- Fe3NiRh6 (P21/m): DFT (r2SCAN) N(EF) 0.80 per eV per atom
- RbF (I41/amd): r²SCAN+rVV10 calculated density 4.04 g/cm3, decomposition energy ΔEd (compound minus competing phases) 71 meV atom⁻¹, crystal binding energy relative to isolated atoms 3.70 eV/atom; vs measured: RbF (Fm-3m): cohesive energy 3.55 eV per atom; RbF (rock-salt, Fm-3m): density 3.74 g/cm³